monoclinic RbCuCl2 [No. 12] by HISS => calculated bandgap energy 5.46 eV